Calculated properties

LiTl2Rh3F12 [R-3m] / r2SCAN / in-plane (ab) hole effective mass: 4.5 m_0 / m*_h,∥c: 27 m_0
AgRu(PO₄)₂ [C2/m], at 300 kelvin / r2SCAN / median group speed of heat-carrying modes in the direction of poorest heat conduction: 1.3 km s⁻¹ / median lifetime of heat-carrying phonons along the direction of lowest thermal conductivity: 3.0 ps
Zn₂P₂Se₆ (zinc phosphorus triselenide) [R-3], holes / r²SCAN with spin–orbit coupling / maximum power factor per unit relaxation time (PF/τ) at 300 K: 16 ×10¹⁰ W/(m K² s) / maximum power factor per unit relaxation time (PF/τ) at 600 K: 28 ×10¹⁰ W/(m K² s) / maximum power factor per unit relaxation time (PF/τ) at 900 K: 36 ×10¹⁰ W/(m K² s)
Sc₂ZrF₁₁ [Ibam] / r2SCAN / Curie temperature: 1.7 K / MFA critical temperature T_c: 3.4 K / asymptotic Curie temperature: 3.4 K / magnon bandwidth W: 3.5 meV / quadratic spin-wave dispersion coefficient: 3.3 meV Å² / A_exch: 0.01 pJ/m
Pt₆AgZn₁₀ [P-31m] / r2SCAN / bandwidth of hyperbolic dispersion: 0.00 eV / average interband dielectric loss factor ε″ over the 800–2500 nm band: 53
SrAg₂Te₂ [C2/c] / r²SCAN+rVV10 / E above hull: 92 meV/atom / cohesive energy: 3.43 eV atom⁻¹ / mass per unit volume: 6.12 g/cm3 / SOC-corrected formation energy: -0.765 eV atom⁻¹
BaCa₂Br₆ [P-31m], -1.2% uniaxial strain parallel to [0001] / r2SCAN / lowest optical-branch frequency at the BZ center (negative for an imaginary mode): 22.20 1/cm
Na7Be8MnSiO4(AsO4)7 [I-4] / r2SCAN (remark: the magnetic order is undecided) / maximum local magnetic moment: 4.20 μB / magnetisation μ_0M: 0.09 T / energy of the lowest non-ferromagnetic order relative to the ferromagnetic state: 0.0 meV per magnetic atom
monolayer CaI₂ stacked on monolayer WS₂ / r²SCAN+rVV10 with HSE06 band edges (remark: this method failed a lab check: barrier for holes) / valence band offset of the bottom layer with respect to the top layer: 1.24 eV
BaSrPd2P2 [P-3m1] / r2SCAN / lightness (L*): 70 / color coordinate a*: 12 / CIE b*: -4 / chroma C*: 12
CsTaN₂O₈ [C2/m] / SevenNet-l3i5+D3(BJ) (machine-learned potential) (remark: without LO-TO splitting) / ω_max(Γ): 1316 1/cm
La₃Ni₂Ge₄ [C2/m], (0 1 0) face, La₃Ni₂Ge₄ termination above La₃Ni₂Ge₄ / r2SCAN / workfunction: 3.46 eV
BaZnSbF [P4/nmm], holes / r²SCAN with spin–orbit coupling (remark: The undoped crystal's own electrons and holes change the coefficient by 10 μV/K or more up to 10²⁰ per cm³ at 300 K, up to 10²⁰ at 600 K and up to 10²¹ at 900 K, and the second set's often at heavier doping and lower temperature too. Those values, of which some even have their sign reversed, hang on the overlap, and on giving electrons and holes the same relaxation time. r2SCAN can close a real gap) / Seebeck coefficient α for a doping density of 1e+19/cm³ at 300 K: -1 uV/K / Seebeck coefficient α for a doping density of 1e+20/cm³ at 300 K: 40 uV/K / Seebeck coefficient α for a doping density of 1e+21/cm³ at 300 K: 24 uV/K
Y₂NiSiO₆ [Pca2₁] / r²SCAN+U / formation enthalpy: -3.15 eV atom⁻¹
Sr₂CrO₄Cl [Pbcm] / r²SCAN+U / rigidity modulus: 33.8 GPa / elastic modulus (E): 83.9 GPa / Poisson's ratio: 0.24 / mass per unit volume: 3.90 g/cm3 / bulk modulus B: 53.8 GPa / universal anisotropy index A^U: 0.32
Cr4RuRh [F-43m] / r2SCAN / average partial charge on chromium by Bader partitioning: 0.36 e / average partial charge on ruthenium by Bader partitioning: -0.65 e / average partial charge on rhodium by Bader partitioning: -0.79 e
Ni5Ga2Al [I4/mmm] / r2SCAN / Ni 3d electron count per atom (filled states): 8.9 / occupied Ni 3d band centre relative to E_F: -2.01 eV / Ga 4s electron count per atom (filled states): 1.1 / occupied Ga 4s band centre relative to E_F: -7.93 eV / Ga 4p electron count per atom (filled states): 2.5 / occupied Ga 4p band centre relative to E_F: -4.87 eV
BaPd₅Sb₄ [P4/n] / r2SCAN / formation enthalpy: -0.56 eV atom⁻¹
Nb5Ga2Sn [Fmmm] / r2SCAN / total magnetic moment per atom: 0.00 μB per atom
Ti₃.₆₆₇V₁.₃₃₃Te₄ [I4/m], random alloy / r2SCAN / average Ti–Ti nearest-neighbor distance: 2.90 Å / average nearest-neighbor distance d(Ti–V): 2.90 Å / average nearest-neighbor distance d(Ti–Te): 2.87 Å / average V–V nearest-neighbor distance: 2.87 Å / average nearest-neighbor distance d(V–Te): 2.83 Å
Hf4AuCuC2 [P-6m2] / WC / near-Fermi-level density of states (DOS, window half-width ≈ 0.2 eV): 0.719 states/eV per atom
HfCo₆As₄ [P-6m2] / r2SCAN / As 4p electron count per atom (filled states): 3.7 / occupied As 4p band centre relative to E_F: -5.43 eV
HgBe₃S₃Se [R3m] / PBEsol / lowest optical-branch frequency at the BZ center (negative for an imaginary mode): 35.98 1/cm
AgAlGeSe₄ [I-4] / r2SCAN / formation enthalpy: -0.56 eV atom⁻¹
β-nickel monoaluminide, at 600 kelvin / r2SCAN (remark: metallic, and in good metals electrons carry most of the heat; by r2SCAN, their part is 130 W/(m K) at 300 K; the lattice part leaves out scattering by electrons, so may be too high) / phononic part of the thermal conductivity: 8.3 W/(m·K) / lattice thermal conductivity without isotope scattering: 8.4 W/(m·K) / lattice thermal conductivity of a polycrystal with 100 nm grains: 6.3 W/(m·K) / lattice thermal diffusivity α_L: 2.4 mm²/s / constant-volume volumetric heat capacity ρc_v: 3.42 MJ/(m³ K) / specific-heat-weighted anharmonic phonon linewidth in percent of frequency: 3.3
BaDy2MnO5 [Pnma], at 600 K / r²SCAN+U / phonon frequency below which 50% of the heat is carried for a grain size of 100 nm: 55 1/cm / phonon frequency below which 90% of the heat is carried for a grain size of 100 nm: 271 1/cm
BaPd5P3 [Cmcm] / r2SCAN / small-sphere absorption in water over the 400–700 nm range: 22 μm²/μm³ / small-sphere absorption in water over the 700–1350 nm range: 6.2 μm²/μm³
PbZrO3 [I4/mcm] / r2SCAN / E above hull: 56 meV/atom / cohesive energy: 6.09 eV atom⁻¹ / mass per unit volume: 8.14 g/cm3 / SOC-corrected formation energy: -2.622 eV atom⁻¹ [experiment: PbZrO3 (Pbam): density = 8.3 g/cm³]
Rb₂YGaCl₆ [R-3] / HSE06 / calculated smallest direct band-gap energy E_g,dir: 4.42 eV / calculated SOC-corrected band gap: 4.42 eV
Li₂CeLuF₈ [I-4] / r²SCAN+U shifted to the HSE06 gap / n(E ⊥ c) at 589 nm: 1.48 / index of refraction along c at a wavelength of 589 nm: 1.50
C14H10F2N2 [P21/c] / r²SCAN+rVV10 / rigidity modulus: 5.7 GPa / elastic modulus (E): 14.9 GPa / Poisson's ratio: 0.31 / mass per unit volume: 1.52 g/cm3 / bulk modulus B: 12.1 GPa / universal anisotropy index A^U: 5.1
RbPbSmBr6 [P-31c] / r²SCAN+rVV10 shifted to the HSE06 gap / n(E ⊥ c) at 589 nm: 1.93 / index of refraction along c at a wavelength of 589 nm: 1.88